Simulation summary

With HSE06, we obtain for Pt8SbP2 (C2/m) a unit-cell volume of 349.8 Å³ and a number of formula units Z of 2. With PBEsol, we obtain for Ba2N2Br (C2/c) a volume of the conventional unit cell of 478.0 Å³ and a number of formula units Z of 4. With PBEsol, we obtain for HfW2N (P4/nmm) a unit cell volume (Z = 2) of 109.5 Å³. Calculations on CsTl(SO4)2 (P-3) with r²SCAN yield a cell volume V of 196.9 Å³ and a number of atoms in the cell of 12. With PET-MAD-S 1.6 (machine-learned potential), we obtain for BaSrTi2O6 (Amm2) a unit cell volume (20 atoms) of 248.6 Å³ and a volume per atom of 12.43 Å³. With HSE06, we obtain for Ti15Cd6Bi2As (Fmmm) a unit cell volume (96 atoms) of 1728 Å³. Calculations on AsAtO5 (Cc) with r²SCAN yield a conventional cell volume (Z = 4) of 434.8 Å³. With PET-OMat-S (machine-learned potential), we obtain for TiNiGe2 (Pmn2_1) a volume of the conventional unit cell of 119.6 Å³, a number of atoms in the cell of 8 and a volume per atom of 14.95 Å³. With rSCAN, we obtain for NiAgAl2 (Fm-3m) a unit cell volume (16 atoms) of 220.9 Å³. With HSE06, we obtain for Au3SnBiSb (Cmcm) a unit-cell volume (Z = 4) of 578.8 Å³. Calculations on ScGaAl2N4 (P4mm) with SevenNet-l3i5 (machine-learned potential) yield a unit cell volume of 77.04 Å³ and a number of formula units Z of 1. With PBE, we obtain for AlBP2 (R3m) a cell volume V (hexagonal axes, 12 atoms) of 194.7 Å³. With r²SCAN, we obtain for MgTi4O9 (C2/m) a unit cell volume of 559.4 Å³ and a number of formula units Z of 4. With r²SCAN, we obtain for NaLi2TaS4 (I-42m) a cell volume V of 373.6 Å³, a number of atoms in the cell of 16 and a volume per atom of 23.35 Å³. With LDA, we obtain for TaPt2Cu (I4/mmm) a unit cell volume of 113.9 Å³ and a number of atoms in the cell of 8. With HSE12, we obtain for LiCu2BiS4 (I-42m) a conventional cell volume (16 atoms) of 335.8 Å³ and a volume per atom of 20.99 Å³. With r²SCAN, we obtain for dolomite-type MgSn(BO3)2 a unit-cell volume (hexagonal axes) of 287.7 Å³ and a number of formula units Z of 3. With PBEsol, we obtain for TiNbO4 (Cmmm) a cell volume V (12 atoms) of 132.3 Å³ and a volume per atom of 11.02 Å³. Calculations on Li2FeIO6 (R-3) with r²SCANh yield a volume of the unit cell (hexagonal axes) of 295.8 Å³ and a number of formula units Z of 3. Calculations on Ni6CuAgIn4 (I4/mmm) with r²SCAN yield a volume of the unit cell of 340.0 Å³ and a number of atoms in the cell of 24. With HSE06, we obtain for orthorhombic cadmium diphosphide a volume of the conventional unit cell (12 atoms) of 281.5 Å³. With r²SCAN+rVV10, we obtain for BaMn2F8 (P-1) a cell volume V (11 atoms) of 158.7 Å³. With HSE06, we obtain for Nb3CrAl2C2 (P3m1) a volume of the conventional unit cell (8 atoms) of 107.8 Å³. Calculations on Ca3Pb4S7 (C2/m) with r²SCAN+rVV10 yield a volume of the unit cell of 697.8 Å³ and a number of formula units Z of 2.